Crystal, Symmetry, System, Theory, Result
SrCd, Pm-3m, +1.12% shear strain between [001] and [110], PBE, DOS within ~0.2 eV of EF 0.686 states/eV per atom; mean magnitude of the group velocity on the Fermi surface 5.764 10⁵ m/s
AgAsMoO6, Pna2_1, -, r²SCAN, ΔHf -1.47 eV per atom